Computed values

Sb2SSeTe, V(Se) (q = 0) center in a sheet, supercell size: 20 atoms
functional: DFT-LDA
ionisation energy: 4.98 eV

Ca6P2N in P21/c
functional: r2SCAN+rVV10
magnetisation μ0M: 0.052 T
spin polarization P at the Fermi energy: 100 %

tetragonal Sr5As3F in I4/mcm
functional: r2SCAN+rVV10
remark: without LO-TO splitting
highest optical phonon frequency at Γ: 311 1/cm

monoclinic Nb4Li2O11 in C2/m, conduction electrons
functional: HSE06 + SOC
Seebeck coefficient S at T = 900 K and doping concentration 1e+18 cm⁻³: -694 μV K⁻¹
Seebeck coefficient S at T = 900 K and doping concentration 1e+19 cm⁻³: -496 μV K⁻¹
Seebeck coefficient S at T = 900 K and doping concentration 1e+20 cm⁻³: -297 μV K⁻¹
Seebeck coefficient S at T = 900 K and doping concentration 1e+21 cm⁻³: -100 μV K⁻¹

tetragonal NiCoZrSi2 in I-4m2
functional: DFT (r2SCAN)
EFG Vzz (Si): 1.35 ×10²¹ V/m²
EFG asymmetry (Si): 0.42

KTiIO6 in P312
functional: hybrid DFT (HSE06)
calculated minimum vertical gap between the valence and conduction bands: 3.98 eV
calculated electronic band gap Eg with SOC included: 3.78 eV
calculated SOC-corrected minimum direct gap: 3.99 eV

hexagonal Al6Sr3Ba2 in P-6m2
functional: DFT (r2SCAN)
5d-projected local density of states at the Fermi level per eV per barium atom: 0.54
4d-projected local density of states at the Fermi level per eV per strontium atom: 0.52
3p-projected local density of states at the Fermi level per eV per aluminum atom: 0.65

trigonal PtZr2S6 in P-31m, biaxially strained by +1% in the (0001) plane
functional: vdW-DF3-opt1
V/N: 21.6 Å^3/atom

C9H19AlN2 in Pmmn
functional: r2SCAN+rVV10
NN H–C separation: 1.08 Å
NN N–C separation: 1.33 Å
NN N–Al separation: 1.90 Å

monoclinic NiPdFe in C2/m
functional: DFT (PBEsol)
ΔEf: -0.03 eV per atom

Sr3ZrTi2O9 in P-3m1
functional: DFT (r2SCAN)
linear pressure coefficient of Eg: 14.5 meV/GPa
calculated slope of Eg versus the natural logarithm of volume: -2.59 eV
calculated direct-gap volume deformation potential aV: -2.94 eV
bulk modulus of elasticity: 179 GPa

orthorhombic Ge2Si in Imm2
functional: DFT (r2SCAN)
remark: without LO-TO splitting
highest optical phonon frequency at Γ: 409 1/cm